Crystal, Space group, Case, Method, Remark, Result
Cu2TlK2Cl6, "P-1, No. 2", -, r2SCAN+rVV10, -, calculated band gap of the insulating spin channel 3.79 eV
CH3Cl3Sn, Pnma, at 2 GPa, r2SCAN+D3(BJ), -, electron effective mass 0.70 m_e
Hf3N, R-3c, "(11-20) surface, 11.0 Å film", HSE12s, -, work function Φ 3.28 eV
Sr2OTe, "P4/nmm, No. 129", -, DFT (LDA), -, enthalpy of formation -2.42 eV per atom
Au2AgGeTe4, "I-42m, No. 121", -, r2SCAN+rVV10, -, ratio of absorption cross-section to particle volume for a small sphere suspended in water at wavelengths of 400 to 700 nm 13 μm²/μm³; ratio of absorption cross-section to particle volume for a small sphere suspended in water at wavelengths of 700 to 1350 nm 11 μm²/μm³
Rh2GdSi2, "I4/mmm, No. 139", -, DFT-r2SCAN, "metallic, and in good metals electrons carry most of the heat", Pugh's ductility index (B/G) 1.63; longitudinal speed of sound 5.90 km s⁻¹; shear sound velocity 3.43 km s⁻¹; Debye velocity 3.81 km s⁻¹; Debye temperature (ΘD) 446 K; minimum phonon thermal conductivity 1.1 W/(m·K)
NbCuTe2, "P21/m, No. 11", bands: pbesol, PBEsol+Gutzwiller, -, Gutzwiller mass enhancement m*/m 1.04; Gutzwiller linear specific-heat coefficient γ per f.u. 3.6 mJ/(mol K²); √⟨m_z²⟩ on the most magnetic site (DFT+Gutzwiller) 1.683 Bohr magnetons
cubic RbI(100) covered by monoclinic CuAl(11-2), -, -, r2SCAN+rVV10, this method failed a lab check: work of separation, work of separation 0.417 J m-2
MnK2Cl2F2, "I4/mmm, No. 139", -, DFT-HSE06, -, calculated direct band gap 5.81 eV
Mg2SrS3, "P-3m1, No. 164", "magnesium on the strontium site, in the growth regime where the defect forms most readily", r2SCAN with HSE06 band edges, -, formation energy for EF in the middle of the band gap -0.01 eV
Ti3BaO7, "C2/c, No. 15", hydrogen interstitial defect, "r2SCAN, against HSE06's band edges", -, donor ionisation energy (EC − ED) 0.42 eV; depth of the deepest CTL from the closest band edge 0.42 eV; defect formation energy of the +1 hydrogen interstitial at the valence band edge with respect to gaseous H2 -2.44 eV
PdAu2InSb, P3m1, -, DFT-PBEsol, -, lowest Γ-point phonon frequency excluding acoustic modes (imaginary reported as negative) 55.49 cm-1